According to r²SCAN, with faces that a learned potential relaxed and DFT didn't, Ir2 O9 Se3 in P6$_3$/m, #176 has a formation energy of a 5 nm particle, from slabs that a learned potential relaxed and DFT didn't of -0.590 eV per atom.